At the r2SCAN level, Bi4O7 (Cmcm) shows a net magnetic moment μ of 0.00 Bohr magnetons per atom.

At the LDA level, TiVC2 (R-3m) shows a net magnetic moment μ of 0.00 Bohr magnetons per atom.

According to r2SCAN, Sc2Mn2Ge2C (I4/mmm) has a net magnetic moment μ of 0.00 Bohr magnetons per atom.

At the r2SCAN level, Y3Zn3Si (Imm2) shows a net magnetic moment μ of 0.12 Bohr magnetons per atom.

At the r2SCAN level, Cs4AcPa3O12 (Im-3m) shows a net magnetic moment μ of 0.07 Bohr magnetons per atom.

At the r2SCAN level, Na2MgZrS4 (P2/m) shows a net magnetic moment μ of 0.00 Bohr magnetons per atom.

At the r2SCAN level, NiFe2Se4 (C2/m) shows a net magnetic moment μ of 0.00 Bohr magnetons per atom.

At the r2SCAN level, osmium (Os) (P63/mmc) shows a net magnetic moment μ of 0.00 Bohr magnetons per atom.

At the r²SCAN+rVV10 level, Bi9Sb4As3 (R-3m) shows a net magnetic moment μ of 0.00 Bohr magnetons per atom.

At the optB86b-vdW level, Mg2Al2Se3S2 (P-3m1) shows a net magnetic moment μ of 0.00 Bohr magnetons per atom.

At the rev-vdW-DF2 level, Ti2Mo5Bi2 (I4/mmm) shows a net magnetic moment μ of 0.00 Bohr magnetons per atom.

According to PBEsol, MnTi2S4 (C2/m) (at p = 2 GPa) has a net magnetic moment μ of 0.39 Bohr magnetons per atom.

At the r2SCAN level, Li3UN3 (I4mm) shows a net magnetic moment μ of 0.00 Bohr magnetons per atom.

According to LDA, DyCu2Si2 (I4/mmm) has a net magnetic moment μ of 0.95 Bohr magnetons per atom.

At the r2SCAN level, Sc4Ni2In5 (Pbam) shows a net magnetic moment μ of 0.00 Bohr magnetons per atom.

According to r²SCAN+U, Ag3FeV2O8 (C2/c) has a net magnetic moment μ of 0.00 Bohr magnetons per atom.